First-principles data

HSE06+SOC run on Bi2Se2S in Immm finished: S_undoped(300 K) with DOS scattering = -113 uV/K, S_undoped(600 K) with DOS scattering = -104 uV/K, S_undoped(900 K) with DOS scattering = -87 uV/K
r²SCAN+rVV10 run on tetragonal Rb2HgO2(101)/orthorhombic AlInN2(100) [wurtzite (11-20)] junction finished: interfacial work of separation = 0.860 J m⁻², shortest nearest-neighbor distance across the interface = 2.18 angstrom, dipole potential step across the interface = -3.82 eV
HSE06+SOC run on Ga0.125In0.875Sb/Al0.375In0.625Sb heterojunction on a (110) InAs0.3125Sb0.6875 substrate finished: conduction band lineup (Al0.375In0.625Sb measured from Ga0.125In0.875Sb) = 0.414 eV, valence band lineup (Ga0.125In0.875Sb measured from Al0.375In0.625Sb) = 0.256 eV, calculated band gap of Al0.375In0.625Sb = 0.755 eV
r²SCAN run on sodium neodymium sulfide (NaNdS2) in #166 finished: shortest Nd–S bond length = 2.85 angstrom, shortest Na–S bond length = 2.96 angstrom
r²SCAN run on intermetallic Zr3NbRh2 in #123 finished: unscreened plasma energy of the conduction electrons = 4.42 eV, minimum Drude plasma frequency over polarization directions = 2.90 eV, lowest plasmon energy = 11.25 eV, localized surface plasmon resonance quality factor −ε_1/ε_2 at 633 nm = 0.37, percentage of solar radiation absorbed by an opaque slab = 36 %, visible transmittance T_vis at a film thickness of 10 nm = 24 %
r²SCAN run on Au7Ga3 in P63mc finished: C_abs/V of a small sphere in water (400–700 nm) = 15 μm²/μm³, C_abs/V of a small sphere in water (700–1350 nm) = 3.4 μm²/μm³
HSE run on β-copper(II) orthovanadate, (010) surface plane, outermost layer O (out of CuO), subsurface Cu (out of CuO), O, V, CuO4, V, O and CuO, from the bulk band edges finished: surface electron affinity = 4.06 eV
r²SCAN+rVV10 run on zinc-blende AlSb(110)/trigonal GeO2(10-11) junction finished: shortest nearest-neighbor distance across the interface = 1.74 angstrom
r²SCAN+D3(BJ)-ATM run on Bi2SO6 in Ccce finished: formation energy from the elements = -1.49 eV atom⁻¹
r²SCAN run on intermetallic Ca2La2RhPt2 in #12 finished: ε_1 at 633 nm = 2.4, Im(ε) at 633 nm = 14
r²SCAN+U+rVV10 shifted to the HSE06 gap run on CrGe2F6 in #15 finished: zero-frequency electronic refractive index = 1.67, electronic contribution to the dielectric constant = 2.80, refractive index at a wavelength of 589 nm = 1.70, Δn(λ → ∞) = 0.040, double refraction for 589 nm light = 0.046, Abbe no. = 36
MACE-MPA-0 (machine-learned potential) run on rubidium niobium oxide (Rb3NbO4) in #139 (remark: without LO-TO splitting) finished: top zone-centre optical mode = 733 cm⁻¹
r²SCAN+rVV10 run on C9H12O5 in #4 finished: energy spacing of the two uppermost valence bands = 0.00 eV
r²SCAN run on scandium zirconium nitride (Sc6Zr2N) in #15 finished: modulus of the nitrogen nuclear quadrupole coupling e²Qq/h = 0.166 MHz, N NQR frequency ν_NQR (highest line) = 0.163 MHz
r²SCAN with HSE06 band edges run on CaGe2O5 in #2, point defect N(O), 2i Wyckoff site with reduced coordinates (0.38, 0.23, 0.07) finished: ZPL energy for electron capture by the 0 charge state = 2.61 eV, Franck-Condon shift d_FC for capture of an electron by a center of charge 0 = 1.23 eV, mean phonon energy E_ph for capture of an electron by the 0 charge state = 60 meV, HR factor S, lower limit (e⁻ capture, charge state 0) = 20.3, classical ΔE_b for nonradiative electron capture at charge 0 = 0.39 eV, peak emission energy E_em for electron capture at charge 0 (if radiative) = 1.38 eV
r²SCAN+rVV10 run on Na2LiLaCl6 in R3 finished: hull distance = 74 meV/atom, cohesive energy = 3.96 eV atom⁻¹, ρ = 2.66 g cm⁻³
MACE-MPA-0 (machine-learned potential) run on Ba2Pt2Au2BiAsSn2 in #6 finished: mean atomic volume = 25.7 Å³ per atom
r²SCAN run on praseodymium pentaphosphide in #11 finished: m* of holes at 15° from the a-axis = 0.39 m_e, m_h* (∥ b) = 0.72 m_e, m_h at 15° to the (001) plane normal = 2.5 m_e
DFT-LDA run on ordered GaTe0.5S0.5 in #164, free-standing 2D crystal, 2-layer finished: calculated energy band gap = 0.62 eV
r²SCAN run on lithium niobium oxide (LiNb2O5) in #63 finished: B/G = 2.66, speed of longitudinal sound waves = 6.65 km s⁻¹, shear sound velocity = 3.33 km s⁻¹, average sound velocity = 3.73 km s⁻¹, Debye temperature = 479 K, κ_min = 1.4 W/(m K)
MN12-SX run on lead telluride (PbTe2) in #205 finished: calculated direct gap E_g,dir = 1.266 eV
r²SCAN run on AgZn3C4O12 in #5, at T = 600 K finished: lattice thermal conductivity κ_L in the a direction = 1.4 W/(m K), b-axis lattice thermal conductivity = 1.3 W/(m K), LTC along the c-axis = 1.6 W/(m K)
HSE run on potassium indium plutonium oxide (K4InPu3O12) in #139 finished: calculated energy band gap = 1.98 eV
r²SCAN+rVV10 with dielectric-dependent hybrid r²SCAN band edges run on cubic CuBr(110)/tetragonal AlGaAs2(100) [zincblende (110)] interface (remark: not checked against measurements) finished: valence band lineup (CuBr measured from AlGaAs2) = -0.86 eV, conduction band lineup (CuBr measured from AlGaAs2) = -0.04 eV